With B3LYP, we obtain for PtSn12Ge11O48 in Cmmm a unit-cell volume (144 atoms) of 1581 Å³.